Calculated properties

[r2SCAN+D3(BJ)] ZrMo2O8 [No. 12], ε_[001] = -0.8%, uniaxial: longest distance from O to its first shell of neighbours = 1.795 Å, mean transverse strain = 0.062 %